Simulation summary

Calculations on Co<sub>3</sub>AlNi<sub>4</sub> in P2/m, no. 10 with PET-OMat-S (machine-learned potential) yield a unit-cell volume (8 atoms) of 88.56 Å³ and a volume per atom of 11.07 Å³.

Calculations on FeCo2B4 in Immm with PET-OMat-S (machine-learned potential) yield a conventional cell volume of 106.6 Å³ and a number of atoms in the cell of 14.

With EAM (force field), we obtain for Ta<sub>2</sub>MoCo<sub>9</sub> in R-3m, no. 166 a volume of the conventional unit cell (hexagonal axes, Z = 3) of 439.8 Å³ and a volume per atom of 12.22 Å³.

With GGA-PBEsol, we obtain for Sr<sub>3</sub>PbSb<sub>2</sub>O in I4mm, no. 107 a unit cell volume (Z = 2) of 404.3 Å³.

Calculations on Sr2AuN in P2_1/m with PET-OMat-S (machine-learned potential) yield a cell volume V (Z = 2) of 193.3 Å³ and a volume per atom of 24.16 Å³.

Calculations on Nb<sub>3</sub>VO<sub>8</sub>F<sub>4</sub> in Pmm2, no. 25 with PET-MAD-S 1.6 (machine-learned potential) yield a volume of the conventional unit cell of 235.3 Å³ and a number of formula units Z of 1.

Calculations on RhNiAgIr<sub>3</sub> in Amm2, no. 38 with GGA-PBEsol yield a cell volume V of 167.5 Å³ and a number of formula units Z of 2.

Calculations on B<sub>4</sub>NP<sub>2</sub>As in Pmm2, no. 25 with r²SCAN yield a cell volume V (8 atoms) of 85.10 Å³.

Calculations on wolframite-type nickel tungstate with BEEF-vdW (remark: not the ground state) yield a cell volume V (12 atoms) of 132.7 Å³.

Calculations on Bi<sub>2</sub>Sb<sub>2</sub>SeTe<sub>5</sub> in Pm, no. 6 with r2SCAN+D3(BJ) yield a volume of the unit cell of 329.9 Å³, a number of formula units Z of 1 and a volume per atom of 32.99 Å³.

With rVV10, we obtain for Mg3Cu2ZnO6 in Pm a volume of the conventional unit cell of 146.0 Å³ and a number of atoms in the cell of 12.

With r2SCAN+U, we obtain for NaCr(CO<sub>3</sub>)(PO<sub>4</sub>) in P2<sub>1</sub>, no. 4 a unit cell volume of 279.6 Å³ and a number of atoms in the cell of 22.